Task: estimate the r²SCAN+U result for Ca1 O4 Sc1 Y1 [P4₁22, tetragonal].
Answer: density ρ 3.89 g/cm3

Task: estimate the r²SCAN+rVV10 result for PbSnTe2 [P4/mmm].
Answer: density ρ 7.31 g/cm3 and cohesion energy 3.27 eV atom⁻¹

Task: estimate the PBE result for S3 Ta1 Tl1 [Pnma, orthorhombic].
Answer: density ρ 6.52 g/cm3, ΔE vs. competing phases 2 meV atom⁻¹ and cohesion energy 4.67 eV atom⁻¹

Q: What does PBE give for cubic Laves phase SmRh₂?
A: The density ρ is 10.73 g/cm3, the ΔE vs. competing phases is -99 meV atom⁻¹ and the DOS at the Fermi level is 0.48 per eV per atom.